DFT results

r²SCAN with spin–orbit coupling gives NaPtPaS3 [Cmcm] a spin splitting of the valence band of 0.00 meV, a valence-band linear Rashba/Dresselhaus spin-splitting coefficient of 0.00 eV Å, a spin-splitting energy ΔE (CB) of 0.00 meV and a spin-splitting parameter α of the conduction band of 0.00 eV Å.
r2SCAN meta-GGA gives Y2ZrInC [P4/mmm] an ω_p of 2.99 eV, a Fermi-surface rms average of v_F of 4.25 ×10⁵ m/s, a ρ_0λ product of 23.8 ×10⁻¹⁶ Ω m², a smallest intraband plasma frequency of 2.88 eV, a maximum plasma frequency of 3.19 eV and a ρ × λ (best axis) of 21.3 ×10⁻¹⁶ Ω m².
r2SCAN meta-GGA gives AcAgHg [P-6m2] an Ac 6d partial density of states at the Fermi level per eV per Ac atom of 0.96, an Ac 5f partial density of states at the Fermi level per eV per Ac atom of 0.18, an Ag 4d partial density of states at the Fermi level per eV per Ag atom of 0.030 and a Hg 5d partial density of states at the Fermi level per eV per Hg atom of 0.014.
r2SCAN meta-GGA gives Y3Rh3Ga8 [Immm] a density of states at the Fermi level of 0.51 per eV per atom.
BEEF-vdW predicts that a slab model of the (10-11) surface of Zn4Al (about 10 Å thick ({733} on the underlying cubic axes), with Cd for the outermost Zn) has a work function of 4.40 eV.
r2SCAN meta-GGA predicts that Yb4Zr3TiO12 [P-1] has a D_calc of 8.01 g cm⁻³, a decomposition energy (negative if stable) of 3 meV atom⁻¹, a cohesive energy of 6.75 eV per atom and an electronic density of states at the Fermi level N(E_F) of 0.22 per eV per atom.
r²SCAN with spin–orbit coupling predicts that Co2NiPt3 [Cmmm] has an orbital moment of Ni for c-axis magnetisation of 0.054 μ_B.
r²SCAN+rVV10 shifted to the HSE06 gap gives Bi3AlSe6 [Cmc21] a n_a(589 nm) of 5.13, a refractive index n along [010] at λ = 589 nm of 5.42 and a n (E ∥ c, λ = 589 nm) of 4.85.
r2SCAN meta-GGA gives Sc2Au3Al5 [Cmc21] a density of states at the Fermi level of 0.28 per eV per atom.
r²SCAN with spin–orbit coupling gives anti-K2NiF4-type Ba4As2O (remark: The undoped crystal's own electrons and holes change the coefficient by 10 μV/K or more up to 10¹⁸ per cm³ at 900 K, and the second set's often at heavier doping and lower temperature too. Those values hang on the gap, and on giving electrons and holes the same relaxation time. r2SCAN usually makes a gap too narrow. HSE06 gives these bands a gap of 1.13 eV) an undoped Seebeck coefficient α at 600 K (scattering rate ∝ DOS) of -542 μV K⁻¹ and an undoped Seebeck coefficient α at 900 K (scattering rate ∝ DOS) of -443 μV K⁻¹.
LDA (VWN) predicts that Cu3Sn [P63/mmc] (-1.5% biaxial strain in the (11-20) plane) has a density of electronic states g(E) within roughly 0.2 eV on either side of the Fermi level of 0.279 states/eV per atom.
r2SCAN meta-GGA gives PtZn5 [C2/m] a N(E_F) with SOC of 0.22 per eV per atom and a cohesive energy with SOC of 2.34 eV per atom.